Calculations on Mg4TeSe3 [R3m] with PBE yield a cell volume (hexagonal axes) of 688.6 Å³, a number of formula units Z of 3 and a volume per atom of 28.69 Å³.
Calculations on rutile GeO2 [P42/mnm] with B3LYP yield a cell volume V of 57.16 Å³, a number of formula units Z of 2 and a volume per atom of 9.526 Å³.
With MACE-MPA-0 (machine-learned potential), we obtain for Na2SiO3 [Cmc21] a conventional cell volume of 320.5 Å³ and a number of atoms in the cell of 24.
With B3LYP, we obtain for ferrous bromide [P-3m1] (remark: it relaxed far from the starting structure) a conventional cell volume of 116.2 Å³, a number of formula units Z of 1 and a volume per atom of 38.72 Å³.
With MACE-MPA-0+D3(BJ) (machine-learned potential), we obtain for In4PAs2Sb [P3m1] a unit-cell volume (8 atoms) of 235.0 Å³.
Calculations on Pr3Pt3Sb4 [I-43d] with r²SCAN yield a cell volume V of 996.4 Å³ and a number of atoms in the cell of 40.
With r2SCANh, we obtain for Zn12Ge5O21(SO3) [P1] a unit cell volume (Z = 1) of 544.7 Å³.
Calculations on SnGeS2 [Pmn21] with rev-vdW-DF2 yield a unit cell volume of 182.0 Å³ and a number of formula units Z of 2.